DFT results

strained cells' stresses (r²SCAN) predicts that AgZnGaS3 (C222) (temperature: 300, bands: hse06, carriers: holes, doping: 19) has a longitudinal elastic modulus (AMSET input) of 105 GPa. strained cells' stresses (r²SCAN) predicts that Ag2GaAlSe2S2 (C2) has a longitudinal elastic modulus (AMSET input) of 83 GPa. strained cells' stresses (r²SCAN+rVV10) gives Ag2ZnSiTe4 (I-4) (temperature: 600, bands: hse06, carriers: holes, doping: 19) a longitudinal elastic modulus (AMSET input) of 73 GPa. strained cells' stresses (r²SCAN+rVV10) predicts that CuZnGaSe3 (Cm) (temperature: 600, bands: hse06, carriers: electrons, doping: 19) has a longitudinal elastic modulus (AMSET input) of 111 GPa. strained cells' stresses (r²SCAN+rVV10) gives RuGa2 (Fddd) (temperature: 600, bands: hse06, carriers: holes, doping: 19) a longitudinal elastic modulus (AMSET input) of 324 GPa. strained cells' stresses (r²SCAN+rVV10) predicts that CaAl2P2 (P63/mmc) has a longitudinal elastic modulus (AMSET input) of 145 GPa. strained cells' stresses (r²SCAN+rVV10) gives ordered HgAs0.5P1.5 (Pc) (temperature: 600, bands: hse06, carriers: holes, doping: 19) a longitudinal elastic modulus (AMSET input) of 100 GPa. strained cells' stresses (r²SCAN) predicts that Na2MgSiO4 (Pc) has a longitudinal elastic modulus (AMSET input) of 130 GPa. strained cells' stresses (r²SCAN+rVV10) gives ordered Mg0.8Cd0.2Se (I-4) (temperature: 600, bands: hse06, carriers: electrons, doping: 19) a longitudinal elastic modulus (AMSET input) of 73 GPa. strained cells' stresses (r²SCAN) gives In2SiTe (I-42d) (temperature: 600, bands: hse06, carriers: holes, doping: 19) a longitudinal elastic modulus (AMSET input) of 76 GPa.